## Ba2CaB6O12 (R-3, no. 148), at 300 K
DFT-r2SCAN results
upper cut-off frequency enclosing 50% of the integrated spectral thermal conductivity κ(ω): 49 cm⁻¹
upper cut-off frequency enclosing 90% of the integrated spectral thermal conductivity κ(ω): 110 cm⁻¹

## cobalt metastannate (R3c, no. 161), at 600 K
r²SCAN+U results
upper cut-off frequency enclosing 50% of the integrated spectral thermal conductivity κ(ω): 68 cm⁻¹
upper cut-off frequency enclosing 90% of the integrated spectral thermal conductivity κ(ω): 198 cm⁻¹

## MgGaF5 (P2_12_12_1, no. 19), at 600 K
DFT-r2SCAN results
upper cut-off frequency enclosing 50% of the integrated spectral thermal conductivity κ(ω): 63 cm⁻¹
upper cut-off frequency enclosing 90% of the integrated spectral thermal conductivity κ(ω): 153 cm⁻¹

## Na2Mg2P3O9N (P213), at 600 K
DFT-r2SCAN results
upper cut-off frequency enclosing 50% of the integrated spectral thermal conductivity κ(ω): 46 cm⁻¹
upper cut-off frequency enclosing 90% of the integrated spectral thermal conductivity κ(ω): 154 cm⁻¹

## Sr2Zn2O2SeS (P3m1), at 300 K
DFT-r2SCAN results
upper cut-off frequency enclosing 50% of the integrated spectral thermal conductivity κ(ω): 56 cm⁻¹
upper cut-off frequency enclosing 90% of the integrated spectral thermal conductivity κ(ω): 145 cm⁻¹

## MgGaAlO4 (P4_122, no. 91), at 600 K
DFT-r2SCAN results
upper cut-off frequency enclosing 50% of the integrated spectral thermal conductivity κ(ω): 102 cm⁻¹
upper cut-off frequency enclosing 90% of the integrated spectral thermal conductivity κ(ω): 271 cm⁻¹

## Ba3MnRu2O9 (P-3m1, no. 164), at 300 K
r²SCAN+U results
upper cut-off frequency enclosing 50% of the integrated spectral thermal conductivity κ(ω): 65 cm⁻¹
upper cut-off frequency enclosing 90% of the integrated spectral thermal conductivity κ(ω): 183 cm⁻¹

## Cs2PbO2 (P-1, no. 2), at 300 K
r²SCAN+rVV10 results
upper cut-off frequency enclosing 50% of the integrated spectral thermal conductivity κ(ω): 21 cm⁻¹
upper cut-off frequency enclosing 90% of the integrated spectral thermal conductivity κ(ω): 223 cm⁻¹

## Zn3WN4 (I-42m, no. 121), at 300 K
DFT-r2SCAN results
upper cut-off frequency enclosing 50% of the integrated spectral thermal conductivity κ(ω): 68 cm⁻¹
upper cut-off frequency enclosing 90% of the integrated spectral thermal conductivity κ(ω): 147 cm⁻¹

## AgCu2TaSe4 (P-42m, no. 111), at 300 K
r²SCAN+rVV10 results
upper cut-off frequency enclosing 50% of the integrated spectral thermal conductivity κ(ω): 26 cm⁻¹
upper cut-off frequency enclosing 90% of the integrated spectral thermal conductivity κ(ω): 49 cm⁻¹

## LiCaSb (Pnma, no. 62), at 600 K
DFT-r2SCAN results
upper cut-off frequency enclosing 50% of the integrated spectral thermal conductivity κ(ω): 50 cm⁻¹
upper cut-off frequency enclosing 90% of the integrated spectral thermal conductivity κ(ω): 101 cm⁻¹

## MgMnO3 (R-3), at 300 K
r²SCAN+U results
upper cut-off frequency enclosing 50% of the integrated spectral thermal conductivity κ(ω): 107 cm⁻¹
upper cut-off frequency enclosing 90% of the integrated spectral thermal conductivity κ(ω): 277 cm⁻¹